{"formula": "BeIn2S4", "sg": "#62", "xc": "r²SCANh", "conventional cell volume (Z = 4) [Å³]": 568.4}
{"formula": "Zr2ScN", "sg": "P63/mmc", "xc": "MACE-MPA-0 (machine-learned potential)", "conventional cell volume [Å³]": 148.4, "number of atoms in the cell": 8}
{"formula": "Mn7V5O16", "sg": "P-1", "xc": "r²SCAN+U", "conventional cell volume [Å³]": 632.8, "number of atoms in the cell": 56, "volume per atom [Å³]": 11.30}
{"formula": "KLiAl2Si2", "sg": "P4/nmm", "xc": "DFT (r2SCAN)", "conventional cell volume (12 atoms) [Å³]": 256.8}
{"formula": "TaNbPd2", "sg": "P4/mmm", "xc": "SevenNet-0 (machine-learned potential)", "conventional cell volume [Å³]": 66.24, "number of atoms in the cell": 4}
{"formula": "CrTa2SeS5", "sg": "Cm", "xc": "r²SCAN+rVV10", "conventional cell volume (18 atoms) [Å³]": 351.5}
{"formula": "Sr3Au2Ga9", "sg": "#71", "xc": "DFT (r2SCAN)", "conventional cell volume [Å³]": 581.8, "number of formula units Z": 2}
{"formula": "Pb2P2S6", "sg": "P21/c", "xc": "DFT (r2SCAN)", "conventional cell volume [Å³]": 477.4, "number of formula units Z": 2}
{"formula": "Cu7Au", "sg": "#225", "xc": "DFT (r2SCAN)", "conventional cell volume [Å³]": 393.0, "number of atoms in the cell": 32, "volume per atom [Å³]": 12.28}
{"formula": "theta-Al2O3", "sg": "C2/m", "xc": "DFT (r2SCAN)", "conventional cell volume [Å³]": 187.3, "number of formula units Z": 4}
{"formula": "ZrGaTl2", "sg": "#139", "xc": "r²SCAN-L", "conventional cell volume (Z = 2) [Å³]": 178.2}
{"formula": "RuPt", "sg": "R-3m", "xc": "DFT (PBEsol)", "conventional cell volume (hexagonal axes) [Å³]": 85.02, "number of atoms in the cell": 6}
{"formula": "CaAl2S4", "sg": "#164", "xc": "DFT (r2SCAN)", "conventional cell volume (Z = 1) [Å³]": 159.0, "volume per atom [Å³]": 22.71}
{"formula": "La2CrO6", "sg": "#15", "xc": "r²SCAN+U", "conventional cell volume [Å³]": 513.0, "number of atoms in the cell": 36, "volume per atom [Å³]": 14.25}
{"formula": "V3O2F4", "sg": "Pmn21", "xc": "DFT (PBE)", "conventional cell volume (Z = 2) [Å³]": 209.4}
{"formula": "HfZr3TiN5", "sg": "#8", "xc": "DFT (r2SCAN)", "conventional cell volume [Å³]": 230.2, "number of atoms in the cell": 20, "volume per atom [Å³]": 11.51}
{"formula": "RuWO5", "sg": "C2/c", "xc": "MACE-MPA-0 (machine-learned potential)", "conventional cell volume [Å³]": 349.7, "number of formula units Z": 4}
{"formula": "LiYPdSn", "sg": "F-43m", "xc": "DFT (LDA)", "conventional cell volume (16 atoms) [Å³]": 284.9}
{"formula": "BaSr3Pd8", "sg": "#160", "xc": "DFT (r2SCAN)", "conventional cell volume (hexagonal axes) [Å³]": 739.4, "number of formula units Z": 3}
{"formula": "CoNb4SiTe2Se2", "sg": "#72", "xc": "r²SCAN+rVV10", "conventional cell volume (Z = 4) [Å³]": 898.0, "volume per atom [Å³]": 22.45}
{"formula": "MoAs", "sg": "P-6m2", "xc": "DFT (r2SCAN)", "conventional cell volume (2 atoms) [Å³]": 32.34}
{"formula": "Ga3Al2SbN3As3", "sg": "#157", "xc": "PET-MAD-S 1.6+D3(BJ) (machine-learned potential)", "conventional cell volume [Å³]": 203.2, "number of formula units Z": 1}
{"formula": "KIrSe2", "sg": "#164", "xc": "DFT (r2SCAN)", "conventional cell volume (4 atoms) [Å³]": 92.71}
{"formula": "FeCoSi2", "sg": "#4", "xc": "DFT (r2SCAN)", "conventional cell volume (Z = 2) [Å³]": 85.60}
{"formula": "Ga3S4", "sg": "C2/m", "xc": "r²SCAN+D3(BJ)", "conventional cell volume [Å³]": 256.8, "number of formula units Z": 2}
{"formula": "FeCoNi2", "sg": "#25", "xc": "DFT (PBEsol)", "conventional cell volume (8 atoms) [Å³]": 84.67}
{"formula": "K2MgSnS4", "sg": "I-42m", "xc": "DFT (r2SCAN)", "conventional cell volume [Å³]": 401.9, "number of formula units Z": 2}
{"formula": "MnBr2", "sg": "R-3m", "xc": "DFT (LDA)", "remark": "not the ground state", "conventional cell volume (hexagonal axes) [Å³]": 219.2, "number of formula units Z": 3}
{"formula": "TiO2", "sg": "#164", "xc": "DFT (r2SCAN)", "conventional cell volume (Z = 1) [Å³]": 36.45}
{"formula": "GeSi3", "sg": "P3m1", "xc": "DFT (LDA)", "conventional cell volume (4 atoms) [Å³]": 80.20}
{"formula": "ScHfAl", "sg": "#194", "xc": "DFT (r2SCAN)", "conventional cell volume [Å³]": 122.2, "number of formula units Z": 2}
{"formula": "SnTe2", "sg": "P-3m1", "xc": "DFT (LDA)", "conventional cell volume [Å³]": 89.05, "number of formula units Z": 1}